* Sn4Si2TeSe2S5 (P1): HSE06, on the structure from r²SCAN+rVV10, of the electrons alone, at long wavelengths HSE06 birefringence 0.131, refractive index from the HSE06 hybrid functional 2.849